At the DFT-r2SCAN level, HfRhIrZn (F-43m) shows a mean Bader atomic volume of hafnium of 11.7 Å3, a mean Bader atomic volume of rhodium of 17.5 Å3, a mean Bader atomic volume of iridium of 20.7 Å3 and a mean Bader atomic volume of zinc of 11.2 Å3.
According to DFT-r2SCAN, Zr2Ni2Zn (Immm) has a shear modulus of 52.2 GPa, a Young's modulus E of 140 GPa, a Poisson's coefficient ν of 0.34, a crystallographic density D_x of 7.66 g/cm^3, a B of 147 GPa and a universal anisotropy of 0.32.
According to DFT-r2SCAN, ScNi6P4 (P-6m2) has an a-axis resistivity at 300 K of 43 μΩ·cm and a c-axis resistivity at 300 K of 25 μΩ·cm.
According to DFT-r2SCAN, YIr2Si2 (P4/nmm) has an ε″ (interband, 0.5 eV) of 44, an ε″ (interband, 0.75 eV) of 31, an ε″ (interband, 1 eV) of 39, an ε″ (interband, 1.25 eV) of 28, an ε″ (interband, 1.5 eV) of 17 and an ε″ (interband, 2 eV) of 16.
At the DFT-r2SCAN level, CaAg2O4 (I4_1/a) (at 300 kelvin) shows a κ_L ∥ a (within one 100 nm grain) of 6.5 W/m-K, a single-grain lattice thermal conductivity κ_l (b axis, 100 nm grain) of 6.5 W/m-K and a lattice thermal conductivity along the c axis within a single 100 nm grain of 7.6 W/m-K.
At the DFT-r2SCAN level, HoNbB4 (Pbam) shows an E_f of -0.70 eV atom⁻¹.
At the DFT-r2SCAN level, CaMgPt2Ge2 (P-3m1) shows an average Ca Bader charge of 1.46 e, an average Mg Bader charge of 1.65 e, an average Pt Bader charge of -1.51 e and an average Ge Bader charge of -0.05 e.
At the DFT-r2SCAN level, Y4RhAl (F-43m) shows an Y-projected mean phonon frequency of 122 cm-1, a Rh-projected mean phonon frequency of 108 cm-1 and an Al-projected mean phonon frequency of 192 cm-1.
At the DFT-r2SCAN level, Sc2NiSi (Amm2) shows an ε″ (interband, 0.5 eV) of 26, an ε″ (interband, 0.75 eV) of 36, an ε″ (interband, 1 eV) of 45, an ε″ (interband, 1.25 eV) of 27, an ε″ (interband, 1.5 eV) of 24 and an ε″ (interband, 2 eV) of 18.
At the DFT-r2SCAN level, Ba2Zn2O2TeSe (P3m1) shows a maximum thickness-shear-mode (TSM) coupling coefficient k² of 2.7 %, a largest thin-film piezoelectric coefficient e_31,f of 0.24 C m⁻² and a maximum energy harvesting figure of merit of 0.55 GPa.
At the Boltzmann equation in r2SCAN level, Cu2ZnGeSeS3 (Cm) shows a relative coherence contribution to the lattice thermal conductivity at 300 K (BTE, r2SCAN) of 1.78 %, a κ_ph anisotropy ratio (max/min, 300 K, r2SCAN-BTE) of 1.17, a smallest principal value of the lattice thermal conductivity tensor at 300 K from the Boltzmann transport equation with r²SCAN of 6.72 W/m-K, a mode-averaged phonon linewidth normalized by frequency at 300 K with the r2SCAN meta-GGA of 2.4 % and an orientationally averaged κ_lat at 300 K from r2SCAN of 7.14 W/m-K.
At the r2SCAN+U level, Cs2NpO2F4 (C2/m) shows a magnitude of the O quadrupole coupling constant of 1.97 MHz, a highest O NQR frequency of 0.591 MHz, a V_zz at the F nucleus of 3.96 ×10²¹ V/m² and a fluorine electric field gradient (EFG) asymmetry parameter of 0.99.
According to r2SCAN+U, LiGa4VO8 (C2/m) has an average Li Bader charge of 0.90 e, an average Ga Bader charge of 1.97 e, an average V Bader charge of 1.95 e and an average O Bader charge of -1.34 e.
At the DFT-HSE06 level, sodium metasilicate (Na2SiO3) (Cmc2_1) shows a theoretical lowest direct bandgap of 5.99 eV, a crystallographic density D_x of 2.62 g/cm^3 and a formation energy ΔE_cp relative to the most competing phases of -46 meV per atom. In the lab, Na2SiO3 (Cmc21) shows a density of 2.61 g/cm³ (298 K).
According to PBE0-1/3, GaAlSSe2 (Cc) has a theoretical minimum direct band gap of 4.573 eV, a Hill-averaged shear modulus G_H of 23.34 GPa, a Young's modulus (Voigt–Reuss–Hill average) of 56.68 GPa, a ν_H of 0.214, a longitudinal acoustic velocity (polycrystalline average) of 4.038 km s⁻¹ and a polycrystalline transverse sound velocity of 2.435 km s⁻¹.
At the vdW-DF2 level, Ti2TaCo (P4/mmm) shows a DOS within ~0.4 eV of E_F of 1.026 states/eV per atom.
At the r2SCAN shifted to the HSE06 gap level, SrCaIn4O8 (R3m) shows an ordinary refractive index at 589 nm of 2.05 and an index of refraction along c at a wavelength of 589 nm of 2.04.
According to DFT-r2SCAN, Y5Al4 (C2/m) has a volume of 26.2 A^3/atom.
At the HSE06 + spin-orbit coupling level, the interface of MgS with InP (substrate: In0.75Ga0.25P(110)) (remark: this method failed a lab check: barrier for electrons) shows a conduction-band offset (InP minus MgS) of -0.744 eV.
According to r2SCAN+rVV10, BiSiTe3 (R-3) has an E_f of -0.22 eV atom⁻¹.
At the HSE06 + spin-orbit coupling level, MgCdSi2As4 (I-4) shows an intrinsic thermopower at 900 K with a scattering rate proportional to the density of states of -706 μV K⁻¹.
At the r2SCAN shifted to the HSE06 gap level, Rb2Rh3S4 (Fmmm) shows a RI at 589 nm (along a) of 3.22, a b-axis refractive index at 589 nm of 3.23 and an index of refraction along c at a wavelength of 589 nm of 2.56.
At the r2SCAN + spin-orbit coupling level, conduction electrons in AgSb(SO4)2 (R-3) shows a Seebeck coefficient S at T = 300 K and doping concentration 1e+18 cm⁻³ of -449 μV K⁻¹, a Seebeck coefficient S at T = 300 K and doping concentration 1e+19 cm⁻³ of -256 μV K⁻¹, a Seebeck coefficient S at T = 300 K and doping concentration 1e+20 cm⁻³ of -95 μV K⁻¹ and a Seebeck coefficient S at T = 300 K and doping concentration 1e+21 cm⁻³ of -27 μV K⁻¹.
According to DFT-r2SCAN, niobium dioxide (NbO2) (I4_1/a) (at 600 kelvin) has a median MFP of heat-carrying phonons of 18 nm, a median heat-carrier speed of 3.6 km s⁻¹ and a median relaxation time τ of the heat carriers of 3.9 ps.
At the HSE06 + spin-orbit coupling level, electrons in PbSe (P63mc) shows a largest ratio of power factor to scattering time at 300 K of 13 ×10¹⁰ W/(m K² s), a largest ratio of power factor to scattering time at 600 K of 34 ×10¹⁰ W/(m K² s) and a largest ratio of power factor to scattering time at 900 K of 60 ×10¹⁰ W/(m K² s).
According to DFT-HSE06, EuPtH6 (R-3m) has a theoretical E_g of 1.53 eV.
According to DFT-r2SCAN, LaInS3 (Pnma) has a bulk modulus K of 80 GPa.
According to r2SCAN and r2SCAN+rVV10, Cs2Sn(NH2)6 (P-3) has a static k value of 6.3.
According to DFT-r2SCAN, Br_Se in pyrite-type MgSe2 (1 out of 16) has a substitutional energy of 0.00 eV.
At the r2SCAN+rVV10 level, CuAu-ordered In0.5Al0.5As(112) (terminated by As over InAl, from the bulk band edges) shows a VBM depth below vacuum of 5.26 eV.
According to DFT-r2SCAN, potassium silicide (KSi) (P-43n) has a dE_g/dP of 88.8 meV/GPa, a theoretical band-gap deformation potential dE_g/d ln V of -1.58 eV, a theoretical direct band gap deformation potential ∂E_g,dir/∂ln V of -1.58 eV and a B of 17.8 GPa.
At the r2SCAN+U level, cubic perovskite KUO3 shows a distance to the convex hull of 0.0 meV per atom and a crystallographic density D_x of 6.75 g/cm^3.